Calculated properties

Formula  Symmetry  Theory  Compression modulus [GPa]  observed
Na3BeH5  I4/mcm  r²SCAN  28  -
CeFe2Al10  Cmcm  r²SCAN  96  -
SrBiSe3  C2/m  r2SCAN+rVV10  34  -
LiSr2AsO  P4/mmm  SevenNet-l3i5+D3(BJ) (machine-learned potential)  52  -
IrPtGa2  P4/mmm  r²SCAN  215  -
Ca2Sc2Sb2P  I4/mmm  r2SCAN+rVV10  58  -
LuCoBN  P4/nmm  HSE  222  -
rock-salt SrO  Fm-3m  r²SCAN  94  bulk modulus = 91 GPa